Calculated properties

crystal & space group & method & remark & E_form [eV atom⁻¹] & measured \\
\hline
C5H4N2S2 & #11 & HSE06+D3(BJ) & doubtful: it includes the strain energy of another functional's geometry & 0.06 & - \\
Hf2MnFe3 & #194 & r²SCAN & - & -0.21 & - \\
η-AuSn4 & #68 & RPBE & - & -0.04 & AuSn4 (phase not stated): formation enthalpy = -9.25 kcal/mol (298.15 K) \\
Rb2Ag2PdCl6 & C2/m & r2SCAN+rVV10 & - & -1.28 & - \\
Na2LiCrH6 & #225 & r²SCAN & - & -0.30 & - \\
lillianite Pb3Bi2S6 & - & r2SCAN+D4 & - & -0.57 & - \\
LiTaO3 (lithium metatantalate) & #2 & r²SCAN & - & -2.88 & LiTaO3 (hexagonal, R3c): formation enthalpy = -1419.2 kJ/mol (298 K) \\
Ga3BP3As & Amm2 & PET-OMat-S (machine-learned potential) & - & -0.24 & - \\
Na2AgUSe4 & P2/m & r2SCAN+rVV10 & - & -1.13 & - \\
Ba3ZrO5 & Immm & r²SCAN & - & -3.18 & - \\
HoIr2 & #227 & LAK & - & -0.91 & - \\
MgCdO2 & #59 & r²SCAN & - & -2.08 & - \\
GeSn2S4Se2 & C2/m & MS0 & doubtful: it includes the strain energy of another functional's geometry & -0.31 & - \\
La4Co2Sn5 & #12 & r²SCAN & - & -0.66 & - \\
CuAl5 & #140 & HSE & - & -0.02 & - \\
Nb (columbium) & #2 & r²SCAN & - & 0.17 & - \\